{"compound": "Sr₂Nb₇O₁₀", "space_group": "I4/mmm, tetragonal", "method": "DFT-r2SCAN", "unit-cell volume [Å³]": 508.4, "number of atoms in the cell": 38, "volume per atom [Å³]": 13.38}
{"compound": "MgHgGe₂As₄", "space_group": "I4̄, tetragonal", "method": "GAM", "unit-cell volume [Å³]": 432.3, "number of atoms in the cell": 16, "volume per atom [Å³]": 27.02}
{"compound": "P", "space_group": "P2/m, monoclinic", "method": "HSE06+D3(BJ)", "unit-cell volume [Å³]": 72.36, "number of atoms in the cell": 4, "volume per atom [Å³]": 18.09}
{"compound": "LiVO₃", "space_group": "R3̄, rhombohedral", "method": "SCAN", "unit-cell volume (hexagonal axes, Z = 6) [Å³]": 288.7, "volume per atom [Å³]": 9.624}
{"compound": "Li₃IrO₄", "space_group": "Cmmm, orthorhombic", "method": "DFT-r2SCAN", "remark": "not the ground state", "unit-cell volume (Z = 2) [Å³]": 143.8}
{"compound": "Bi₃MnO₆", "space_group": "P31c, trigonal", "method": "PBE+U", "unit-cell volume (20 atoms) [Å³]": 315.4}
{"compound": "Hf₂S", "space_group": "P3̄m1, trigonal", "method": "PET-MAD-S 1.6 (machine-learned potential)", "unit-cell volume [Å³]": 57.83, "number of atoms in the cell": 3, "volume per atom [Å³]": 19.28}
{"compound": "CdCrF₄", "space_group": "P2₁/c, monoclinic", "method": "r2SCAN+U", "unit-cell volume [Å³]": 169.2, "number of atoms in the cell": 12}
{"compound": "TbPO4", "space_group": "I41/amd", "method": "AM05", "unit-cell volume (Z = 4) [Å³]": 289.4}
{"compound": "YScO₃", "space_group": "R3̄, rhombohedral", "method": "DFT-PBEsol", "unit-cell volume (hexagonal axes) [Å³]": 384.7, "number of atoms in the cell": 30}
{"compound": "Ba₂CN₂Br₂", "space_group": "C2/m, monoclinic", "method": "PET-OMat-S (machine-learned potential)", "unit-cell volume [Å³]": 387.9, "number of formula units Z": 2}
{"compound": "Th", "space_group": "Fm3̄m, cubic", "method": "r2SCAN+D4", "unit-cell volume [Å³]": 126.2, "number of atoms in the cell": 4}
{"compound": "SrMg₂Hg₂", "space_group": "I4/mmm, tetragonal", "method": "HISS", "unit-cell volume (Z = 2) [Å³]": 269.5}
{"compound": "CrMo₂Se₂S₄", "space_group": "R3m, rhombohedral", "method": "r2SCAN+rVV10", "unit-cell volume (hexagonal axes) [Å³]": 504.1, "number of formula units Z": 3}
{"compound": "Sc₃Sb₂S", "space_group": "P3̄m1, trigonal", "method": "PET-OMAD-S (machine-learned potential)", "unit-cell volume (6 atoms) [Å³]": 130.7, "volume per atom [Å³]": 21.78}
{"compound": "LiSbSe2", "space_group": "P3m1", "method": "PET-OMat-S (machine-learned potential)", "unit-cell volume (4 atoms) [Å³]": 119.5}